Simulation summary

When rhodium is calculated with DFT (PBE), the cell volume (4 atoms) is 56.21 Å³.
We ran MACE-MPA-0+D3(BJ) (machine-learned potential) on Y4SeS3Cl4 in Fmm2 and found that its cell volume (48 atoms) is 1284 Å³.